Simulation summary

Measurements on NaClO3 (P213) find a refractive index of 1.513 (at 656.3 nm, 298 K) and an electronic permittivity of 2.26 (square of refractive index, labelled sodium D line). cubic sodium chlorate in P213 was studied in r2SCAN shifted to the HSE06 gap, where its RI (long-wavelength limit) equals 1.60, its high-frequency dielectric constant equals 2.58, its RI at 589 nm equals 1.62, its constringence equals 55, its direct absorption onset at α = 1 μm⁻¹ equals 7.52 eV and its calculated onset energy in excess of the band gap Eg equals 0.00 eV.

SrLaO2Br in Cmcm was studied in r2SCAN shifted to the HSE06 gap, where its RI (long-wavelength limit) equals 1.89, its high-frequency dielectric constant equals 3.56, its RI at 589 nm equals 1.93, its Δn (long-wavelength limit) equals 0.079, its birefringence value (Δn) at λ = 589 nm equals 0.087 and its constringence equals 33.

Within r2SCAN shifted to the HSE06 gap, tetragonal CaAg2P4O12 in P4/nbm is found to have a RI (long-wavelength limit) of 1.67, a high-frequency dielectric constant of 2.79, a RI at 589 nm of 1.69, a Δn (long-wavelength limit) of 0.026, a birefringence value (Δn) at λ = 589 nm of 0.027 and a constringence of 68.

rhombohedral LiCmTe2 in R-3m was studied in r2SCAN+rVV10 shifted to the HSE06 gap, where its RI (long-wavelength limit) equals 2.86, its high-frequency dielectric constant equals 8.18, its RI at 589 nm equals 3.44, its Δn (long-wavelength limit) equals 0.167, its birefringence value (Δn) at λ = 589 nm equals 0.500 and its direct absorption onset at α = 1 μm⁻¹ equals 1.94 eV.

monoclinic InUCl4 in C2/c was studied in r2SCAN+U shifted to the HSE06 gap, where its RI (long-wavelength limit) equals 1.89, its high-frequency dielectric constant equals 3.56, its RI at 589 nm equals 1.97, its Δn (long-wavelength limit) equals 0.038, its birefringence value (Δn) at λ = 589 nm equals 0.047 and its constringence equals 11.

Within r2SCAN+rVV10 shifted to the HSE06 gap, rhombohedral Na4Ho3TmSe8 in R-3m is found to have a RI (long-wavelength limit) of 2.37, a high-frequency dielectric constant of 5.60, a RI at 589 nm of 2.52, a Δn (long-wavelength limit) of 0.131, a birefringence value (Δn) at λ = 589 nm of 0.179 and a direct absorption onset at α = 1 μm⁻¹ of 3.63 eV.

Within r2SCAN+rVV10 shifted to the HSE06 gap, K2MgPu2Se6 in C2/m is found to have a RI (long-wavelength limit) of 2.52, a high-frequency dielectric constant of 6.33, a RI at 589 nm of 2.60, a Δn (long-wavelength limit) of 0.543, a birefringence value (Δn) at λ = 589 nm of 0.474 and a direct absorption onset at α = 1 μm⁻¹ of 1.50 eV.

Within r2SCAN shifted to the HSE06 gap, monoclinic Cu2Ga2SeS3 in C2 is found to have a RI (long-wavelength limit) of 2.64, a high-frequency dielectric constant of 6.97, a RI at 589 nm of 2.97, a Δn (long-wavelength limit) of 0.027, a birefringence value (Δn) at λ = 589 nm of 0.066 and a direct absorption onset at α = 1 μm⁻¹ of 2.05 eV.

Within r2SCAN shifted to the HSE06 gap, triclinic CsHIF7 in P-1 is found to have a RI (long-wavelength limit) of 1.55, a high-frequency dielectric constant of 2.40, a RI at 589 nm of 1.57, a Δn (long-wavelength limit) of 0.073, a birefringence value (Δn) at λ = 589 nm of 0.076 and a constringence of 45.

Within r2SCAN+rVV10 shifted to the HSE06 gap, monoclinic Fr2Li2P2S6 in C2/m is found to have a RI (long-wavelength limit) of 2.00, a high-frequency dielectric constant of 4.00, a RI at 589 nm of 2.06, a Δn (long-wavelength limit) of 0.097, a birefringence value (Δn) at λ = 589 nm of 0.104 and a constringence of 22.

Within r2SCAN shifted to the HSE06 gap, monoclinic BaMo2O4(PO4)2 in P21/c is found to have a RI (long-wavelength limit) of 1.92, a high-frequency dielectric constant of 3.67, a RI at 589 nm of 1.96, a Δn (long-wavelength limit) of 0.141, a birefringence value (Δn) at λ = 589 nm of 0.150 and a constringence of 28.

Within r2SCAN+rVV10 shifted to the HSE06 gap, Tl2BeSnS4 in I-4 is found to have a RI (long-wavelength limit) of 2.63, a high-frequency dielectric constant of 6.93, a RI at 589 nm of 2.86, a Δn (long-wavelength limit) of 0.246, a birefringence value (Δn) at λ = 589 nm of 0.303 and a direct absorption onset at α = 1 μm⁻¹ of 3.07 eV.